Calculated properties

Compound, Symmetry, Theory, Result
tetragonal NiPd2RuGe2, P-4m2, HSE06, volume of the conventional unit cell (6 atoms) 85.63 Å³
tetragonal PdNiSrAs2, I-4m2, r2SCAN, unit cell volume (Z = 2) 188.4 Å³
rhombohedral PbCdLa3Ca3, R-3m, PBEsol, unit cell volume (hexagonal axes) 750.4 Å³; number of formula units Z 3
orthorhombic S2MoO9, Cmmm, PET-OMat-S (machine-learned potential), cell volume V (24 atoms) 281.4 Å³
rock-salt SnTe, -, PBE, volume of the conventional unit cell 267.9 Å³; number of formula units Z 4
monoclinic BiCr3Zr2, P2_1/m, r2SCAN, cell volume (12 atoms) 228.7 Å³
tetragonal Ti2ScRbO6, I-42m, PET-MAD-S 1.6 (machine-learned potential), volume of the conventional unit cell 225.8 Å³; number of atoms in the cell 20
Pd2HfIn, Fm-3m, PBE0, unit cell volume (16 atoms) 281.3 Å³